DFT-r2SCAN gives stannic pyrophosphate (SnP2O7) [P21/c, no. 14] a stiffness matrix element C11 of 88.4 GPa, a stiffness matrix element C12 of -1.7 GPa, a stiffness matrix element C13 of 22.5 GPa, a stiffness matrix element C22 of 91.1 GPa, a stiffness matrix element C23 of 56.4 GPa and a stiffness matrix element C33 of 89.0 GPa.

DFT-r2SCAN gives tin-119 Mössbauer spectra of SnMg5La6 [Cmmm, no. 65] a δ(Sn) relative to CaSnO3 or SnO2 of 1.93 mm/s, a quadrupole splitting ΔEQ of Sn of -0.12 mm/s, a zz component of the Sn electric-field-gradient tensor in its principal axis system of 1.38 ×10²¹ V/m² and an electric field gradient asymmetry η at the tin nucleus of 0.43.

r²SCAN+rVV10 gives InCe2Rb3Se6 [C2/m, no. 12] a saturation magnetisation μ_0M_s of 0.062 T.

DFT-r2SCAN gives PdSmSb2 [P4/nmm, no. 129] a compression modulus of 73 GPa.

DFT-HSE06 gives tetragonal thallium monofluoride [P4/nmm, no. 129] a Nv*K* for holes (HSE06) of 1.2, a HSE06 hole effective mass along the lightest direction of 0.85 m0, a largest eigenvalue of the HSE06 hole effective mass tensor of 2.11 m0, an assured hole Fermi surface complexity factor (HSE06) of 1.2, an assured hole density-of-states effective mass (HSE06) of 1.62 m0 and an in-plane ⟨mh*⟩ (HSE06) of 2.11 m0.

r²SCAN+rVV10 predicts that InSb(110) covered by ZrTe5(021) (remark: this method failed a lab check: work of separation) has a work of separation of 0.322 J/m^2.

DFT-r2SCAN predicts that In2Mg2Ca3 [Immm, no. 71] has an unscreened plasma energy of the conduction electrons of 3.80 eV, a lowest of the three principal unscreened plasma energies of 2.01 eV, a lowest plasmon energy of 10.86 eV, a negative of the ratio of the real to the imaginary part of the permittivity at 633 nm of 0.79, a solar absorptivity of the opaque material of 34 % and a daylight transmission at 10 nm thickness of 37 %.

DFT-r2SCAN predicts that SrP2TeO8 [P21/c, no. 14] has a computed electronic band gap of 4.81 eV.

HSE06 + spin-orbit coupling predicts that mobile electrons in Ga2Li2GeS6 [Fdd2, no. 43] has a Seebeck coefficient (1e+18 cm⁻³ doping, 900 K) of -721 μV K⁻¹, a Seebeck coefficient (1e+19 cm⁻³ doping, 900 K) of -523 μV K⁻¹, a Seebeck coefficient (1e+20 cm⁻³ doping, 900 K) of -325 μV K⁻¹ and a Seebeck coefficient (1e+21 cm⁻³ doping, 900 K) of -128 μV K⁻¹.

r²SCAN+rVV10 gives glassy Al0.61Zr0.39O1.7 (remark: a learned potential made the glass) a mass density of 4.26 g/cc.

DFT-r2SCAN gives Zr4CSe5 [C2/m] a bare plasma frequency ωpl of 2.68 eV, a √⟨v_F²⟩ of 4.13 ×10⁵ m/s, a ρλ of 30.5 ×10⁻¹⁶ Ω m², a smallest principal plasma frequency of 1.55 eV, an ωp,max of 3.87 eV and a ρλ product along the best axis of 16.2 ×10⁻¹⁶ Ω m².

GW (G0W0 from r²SCAN) predicts that Ti2CaO5 [Pmmn, no. 59] has a computed lowest direct bandgap of 5.56 eV, a QP renormalization factor Z_VBM of 0.75 and a renormalisation factor Z at the conduction-band minimum of 0.76.

DFT-r2SCAN gives CuTl3F6 [R-3m, no. 166] an n-type DOS effective mass of 22 m0, an effective density of states for electrons at T = 300 K of 2.6e+21 cm⁻³, a separation between the lowest conduction band and the next one of the same spin of 0.00 eV, an effective mass (holes) of 0.67 m0, a hole density-of-states effective mass of 1.8 m0 and a Nv at 300 K of 5.8e+19 cm⁻³.

DFT-r2SCAN predicts that In2Pd2Ba [C2/m, no. 12] has a maximum ρλ over the transport axes of 28.4 ×10⁻¹⁶ Ω m².

DFT-r2SCAN predicts that TiRu3B2 [Pnma] (no spin) has an E_f of -0.52 eV atom⁻¹.

r²SCAN+rVV10 with HSE06 band edges predicts that Al_Si in CdCu2SiTe2Se2 [Fmm2, no. 42] (at the defect's most favorable μ limit) has an E_f(q = 0, EF = E_VBM) of 0.80 eV and an E_f(q = -1, EF = E_VBM) of 0.84 eV.

GW (G0W0 from r²SCAN) gives Ti2CrF9 [C2, no. 5] an absolute energy difference between the majority- and minority-spin VBMs of 2.86 eV, an energy separation between the spin-up and spin-down conduction band minima of 0.61 eV, a QP renormalization factor Z_VBM of 0.56 and a renormalisation factor Z at the conduction-band minimum of 0.61.

DFT-HSE06 gives Ca3Sc3Si2TaO14 [P321, no. 150] a computed electronic band gap of 6.19 eV.

DFT-r2SCAN predicts that Ni6ScB4 [I-42m, no. 121] has a maximum ρλ over the transport axes of 36.1 ×10⁻¹⁶ Ω m².

DFT-r2SCAN predicts that Cu6Ca2P5(1 0 1) surface [I4/mmm, no. 139] (Cu termination above P, P, Cu and Ca) has a surface energy γ of 0.99 J/m^2.

r²SCANh predicts that CsRb3Hf4Ge3O16 [P1] (remark: without LO-TO splitting) has a highest-frequency Γ mode without LO–TO splitting of 861 cm-1.

DFT-HSE06 gives AlSrBr6 [Fm-3m, no. 225] a DOS near EF (about ±0.2 eV) of 1.010 states/eV per atom.

DFT-r2SCAN predicts that ordered Cs0.5K1.5S [P-4m2, no. 115] has an electron effective mass of 0.37 m0.

DFT-r2SCAN predicts that ZnY4S3 [I4/mmm, no. 139] (remark: metallic, and in good metals electrons carry most of the heat) has an electronic part of the thermal conductivity at 300 K derived from the electrical resistivity via the W–F law of 20 W/(m K), a Pugh's ratio B/G of 1.59, a speed of sound (longitudinal) of 5.63 km s⁻¹, a transverse wave speed cT of 3.29 km s⁻¹, a mean acoustic wave velocity of 3.65 km s⁻¹, a θ_Debye of 387 K and a minimum lattice contribution to the thermal conductivity of 0.86 W/(m K).

r²SCAN + spin-orbit coupling gives hole-type charge carriers in NaCl-type stannous selenide (remark: The undoped crystal's own electrons and holes change the coefficient by 10 μV/K or more up to 10¹⁸ per cm³ at 300 K, up to 10¹⁹ at 600 K and up to 10²⁰ at 900 K, and the second set's often at heavier doping and lower temperature too. Those values, of which some even have their sign reversed, hang on the gap, and on giving electrons and holes the same relaxation time. r2SCAN usually makes a gap too narrow. HSE06 gives these bands a gap of 0.20 eV) a maximum PF/τ at 300 K of 31 ×10¹⁰ W/(m K² s), a maximum PF/τ at 600 K of 86 ×10¹⁰ W/(m K² s) and a maximum PF/τ at 900 K of 150 ×10¹⁰ W/(m K² s).

DFT-r2SCAN predicts that Sn2ULi3S6 [C2/m, no. 12] has a largest magnetic moment from the spin density integrated over an atomic sphere of 1.23 μB.

r²SCAN with HSE06 band edges gives Va_Zn in ordered ZnSe0.25S0.75 [P-43m, no. 215] (at the defect's most favorable μ limit) (remark: further charges may be stable) an E_f(q = -2, EF = E_VBM) of 4.31 eV.

DFT-PBEsol gives cubic aluminium nitride [F-43m, no. 216] (under uniaxial strain of +0.75% in the [111] direction) a strain energy per atom of 0.734 meV per atom and an axial stress under uniaxial loading (tensile positive) of 3.115 GPa.

DFT-HSE06 predicts that CrMgLa2O6 [C2/m, no. 12] has a largest magnitude of the magnetisation integrated over one Cr-centred atomic sphere of 1.66 μB.

r²SCAN+U shifted to the HSE06 gap predicts that Bi2MgMnO6 [R3] has a refractive index at 589 nm (E ⊥ c) of 2.63 and a refractive index along the c axis at 589 nm of 2.55.

DFT-r2SCAN gives ScGa3N4 [Cm] a maximum phonon frequency of 742 cm-1, an ωLO,max at Γ of 739 cm-1, a phonon band center of 404 cm-1, a TD derived from the average phonon frequency of 774 K, a maximum phonon gap of 106 cm-1 and a phonon zero-point energy EZP of 75.0 meV per atom.

DFT-r2SCAN gives CoY4Te [Pnma, no. 62] a shear modulus of 29.5 GPa, a modulus of elasticity of 75.1 GPa, a ν of 0.27, a ρ of 5.71 g/cc, a bulk modulus under hydrostatic loading of 54.3 GPa and a universal anisotropy of 0.53.